Simulation summary

Compound	Space group	Theory	Result
InTeS	P21/c	r²SCAN+rVV10	unit cell volume 771.6 Å³; number of atoms in the cell 24
ordered Zr0.5Ti0.5O2	Pmc21	PBEsol	cell volume V (12 atoms) 220.8 Å³
Al3PAsSb	Imm2	MS0	volume of the unit cell 291.0 Å³; number of atoms in the cell 12
NbCo2Cu	Fm-3m	AM05	volume of the conventional unit cell 192.2 Å³; number of atoms in the cell 16; volume per atom 12.01 Å³